According to r²SCAN, MgIr$_2$Al$_2$ (Pmmn, no. 59) has a unit cell volume of 160.3 Å³ and a number of atoms in the cell of 10.
According to GGA-PBEsol, LiYTe$_2$ (R$\bar{3}$m, no. 166) has a cell volume V (hexagonal axes) of 329.6 Å³ and a number of atoms in the cell of 12.
According to r²SCAN, VWO5 (I4mm) has a volume of the unit cell of 230.0 Å³ and a number of atoms in the cell of 14.
At the r²SCAN+rVV10 level, Y$_2$Zr$_3$Si$_4$ (P2$_1$/c, no. 14) shows a cell volume V of 361.1 Å³ and a number of formula units Z of 2.
According to LDA, Ba2In2O5 (P4/mmm) has a unit cell volume of 141.6 Å³ and a number of atoms in the cell of 9.
At the PET-OMAD-S+D3(BJ) (machine-learned potential) level, Au$_2$MgSiSe$_2$Te$_2$ (C2, no. 5) shows a cell volume of 382.1 Å³ and a number of formula units Z of 2.
According to PET-OMat-S+D3(BJ) (machine-learned potential), Ba$_2$I$_3$Br (P$\bar{4}$m2, no. 115) has a unit cell volume of 268.0 Å³ and a number of formula units Z of 1.
At the r²SCANh level, CuZn$_7$Al$_7$SnP$_8$S$_8$ (R3m, no. 160) shows a unit cell volume (hexagonal axes, 96 atoms) of 1935 Å³ and a volume per atom of 20.16 Å³.